Calculated properties

compound & symmetry & functional & formation energy [eV atom⁻¹] \\
\hline
intermetallic Mg5Ag3 & Cmmm & PET-MAD-S 1.6 (machine-learned potential) & -0.15 \\
sodium manganese neptunium sulfide Na2MnNp2S6 & C2/m & r2SCAN meta-GGA & -1.63 \\